First-principles data

Li2(BF4)F [C2/m]
functional: r2SCAN
nuclear quadrupole resonance (NQR) frequency of lithium-7: 0.171 MHz
C_Q(⁷Li): 0.339 MHz